Compound  Space group  Case  Method  Remark  Result
CsK2Ho(PO4)2  P-3m1  Zr on Ho's site  r²SCAN with HSE06 band edges  -  ZPL position for hole capture by a center of charge 0 5.10 eV; structural relaxation energy after a defect of charge 0 captures a hole 1.11 eV; avg. phonon energy (h⁺ capture at q = 0) 99 meV; Huang–Rhys factor S (lower bound, hole capture, q = 0) 11.2; luminescence band maximum for radiative capture of a hole by the defect with charge 0 3.99 eV
Na2CaZrSi2O7F2  P21/c  Al on Zr's site  r²SCAN with HSE06 band edges  further charges may be stable  zero-phonon line (ZPL) for electron capture at q = 0 4.81 eV; relaxation energy E_rel (electron capture, initial charge 0) 1.55 eV; average vibrational quantum for electron capture by a centre of charge 0 74 meV; lower limit of the Huang-Rhys parameter for electron capture at q = 0 20.9; classical electron capture barrier for charge state 0 1.71 eV; PL peak position for radiative electron capture by the 0 charge state 3.26 eV
GaAl₂Sb₃  Cc, #9  Si_{Ga}  r²SCAN+rVV10 with HSE06 band edges  -  ZPL position for hole capture by a center of charge -1 1.21 eV
aluminum nitride  -  Mo_{Al}  HSE06  -  ZPL position for hole capture by a center of charge 0 3.75 eV; structural relaxation energy after a defect of charge 0 captures a hole 0.73 eV; avg. phonon energy (h⁺ capture at q = 0) 79 meV; Huang–Rhys factor S (lower bound, hole capture, q = 0) 9.2; classical barrier height Eb for nonradiative h⁺ capture at q = 0 3.15 eV; luminescence band maximum for radiative capture of a hole by the defect with charge 0 3.02 eV